DFT results

[PBE+U] La3CrReO9 [P-1]: total magnetic moment = 0.00 μB/formula unit
[DFT-LDA] CsCrAsPTe7 [P1] (remark: another spin order may be lower): net magnetic moment = 3.00 μB/formula unit
[DFT (PBE)] Ni3Mn2F10 [C2/m]: magnetic moment per formula unit = 8.00 μB
[DFT (PBE)] TbCuAs2 [P4/nmm] (remark: 4f moments left out): magnetic moment = 0.00 μB per formula unit
[r2SCAN+rVV10] Fe6Al2SnSi3 [P3m1] (remark: another spin order may be lower): net magnetic moment = 9.96 μB/formula unit
[r2SCAN meta-GGA] Sr3Cu2Ga3 [C2/m]: net magnetic moment = 0.00 μB/formula unit
[DFT (PBE)] Pb2HfRuO6 [I4/m] (remark: another spin order may be lower): net moment = 2.00 μB/formula unit
[r2SCAN meta-GGA] Ba3Nb2VO9 [P6_3mc]: net moment = 0.00 μB per formula unit
[r2SCAN meta-GGA] La5Cu [C2/m]: net moment per formula unit = 0.00 μB
[r2SCAN meta-GGA] Ca3MnN3 [P6_3/m]: total spin moment = 0.00 μB/formula unit
[v2-sregTM] CoPt3 [Pm-3m]: total magnetic moment = 3.07 μB per formula unit
[r2SCAN meta-GGA] Sr2Au6Zn3 [R-3c]: total magnetic moment per formula unit = 0.00 μB